DFT (r2SCAN) run on BaLaAlO4 in P212121 finished: specific heat at 300 K = 0.384 J/(g K)
DFT (r2SCAN) run on Y4AuGa12 in Im-3m finished: states at the Fermi level = 0.30 per eV per atom
hybrid DFT (HSE06) run on RbMn(CN)3 in P21/c, C 1s core level finished: binding energy from the valence band top = 283.55 eV
DFT (r2SCAN) run on MnFeGa12 in Amm2, Si_Ga (next to 1 Fe and 10 Ga), 1 in 24 finished: lattice constant a = 8.918 Å, lattice constant b = 7.353 Å, lattice constant c = 6.539 Å, mean distance from the doped site to its 11 nearest neighbours = 2.753 Å, change in volume per atom = -0.028 %
r2SCAN+rVV10 run on Li3YBr4Cl2 in C2 finished: mean electron effective mass = 1.70 electron masses
DFT (r2SCAN) run on UCoGa5 in P4/mmm finished: highest phonon frequency = 259 cm-1, mean phonon frequency = 154 cm-1, Debye temperature of the mean phonon frequency = 295 K, widest phonon gap = 0 cm-1, zero point energy = 28.6 meV/atom, isochoric specific heat at 298 K = 0.257 J/(g K)
hybrid DFT (HSE06) run on BPAs (As fraction 0.631) in F-43m, random alloy finished: calculated band gap = 1.86 eV
the study of a defect in HSE06 (with r2SCAN's lattice and size correction) run on Ca3MoO6 in R-3, O_i finished: defect's donor level by HSE06, below the conduction-band bottom = 2.47 eV, defect's acceptor level by HSE06, above the valence-band top = 2.97 eV, defect's deepest level by HSE06, from the nearer band edge = 1.64 eV
r2SCAN+rVV10 run on RbSrScCl6 in P-31c finished: hole mass (in the ab plane) = 25 m_e, hole mass (along c) = 8.9 m_e
DFT-LDA run on BeHgGeTe4 in I-4 (remark: doubtful: the gap is so narrow that the bands may be inverted) finished: mean electron effective mass = 0.24 electron masses
hybrid DFT (HSE06) run on Nb2Pd3Se8 in Pbam, Pd_i (remark: further charges may be stable) finished: transition level above valence band (+1/0) = 0.51 eV, transition level below conduction band (+1/0) = 0.49 eV
DFT (r2SCAN) run on YCo2Al2B in P4/mmm finished: shear modulus = 95.7 GPa, Young's modulus = 233 GPa, Poisson ratio = 0.22, density = 5.33 g/cm³, hydrostatic bulk modulus = 136 GPa, universal anisotropy index = 0.16
DFT (r2SCAN) run on Cs2KRuO4 in I-4 finished: mean electron effective mass = 19.00 electron masses
DFT (r2SCAN) run on TaIr2 in Fd-3m finished: density = 19.75 g/cm³, mean distance to the nearest neighbour = 2.709 Å, lattice constant a = 7.245 Å, mean distance from the Ir site to its 6 nearest neighbours = 2.562 Å
DFT (r2SCAN) run on Y3Ir2AgIn3 in P-62m finished: bulk modulus = 103 GPa
DFT (r2SCAN) run on Sc6AsP2Te3 in C2/m finished: unscreened plasma energy of free electrons = 3.62 eV, least unscreened plasma energy over polarisations = 2.23 eV, lowest plasmon = 17.16 eV, sunlight absorbed by an opaque piece = 61 %, daylight through a 10 nm film = 44 %, width of hyperbolic range = 0.40 eV
DFT (r2SCAN) run on La2MgAu4Si3 in P-4m2 finished: colour CIELAB (L*) = 76, colour CIELAB (a*) = -1, colour CIELAB (b*) = -1, colour CIELAB (C*) = 2
r2SCAN+rVV10 run on ZnPd(NH3)4(C2O4)2·4H2O in I222 finished: volume = 9.0 Å³ per atom
r2SCAN with HSE06 band edges run on KTaS5 in P21/c, N_S, site 4e at 0.11 0.73 0.74 finished: zero phonon line (electron capture at charge 0) = 1.32 eV, relaxation energy (electron capture at charge 0) = 0.44 eV, mean phonon energy (electron capture at charge 0) = 52 meV, classical barrier to nonradiative capture (electron capture at charge 0) = 0.43 eV, emission peak if radiative (electron capture at charge 0) = 0.88 eV, emission width at 300 K (electron capture at charge 0) = 0.41 eV
DFT (PBEsol) run on SrCaNI in P63mc (remark: doubtful) finished: hole mass (harmonic mean over directions) = 5.945 m_e
DFT (r2SCAN) run on Y2Ge in P31m, Al substituting for Ge (site 2 of 2), 1 in 9 finished: lattice constant a = 7.962 Å, lattice constant c = 4.256 Å, mean distance from the doped site to its 9 nearest neighbours = 3.180 Å, change in volume per atom = 0.791 %
r2SCAN+U+rVV10 run on MoBr3 in P63/mcm finished: mean field temperature = 602 K, Curie Weiss temperature = -640 K, magnon bandwidth = 100 meV, fastest magnon speed = 49 km/s, slowest magnon speed = 6.0 km/s
r2SCAN+rVV10 run on Ba4GeP4 in P-43n finished: gap slope with pressure = -23.6 meV/GPa, calculated gap slope with log volume = 1.06 eV, calculated least direct gap slope with log volume = 1.01 eV, hydrostatic bulk modulus = 44.8 GPa
r2SCAN+rVV10 run on K2ReCl4F2 in I4/mmm finished: mean electron effective mass = 13.00 electron masses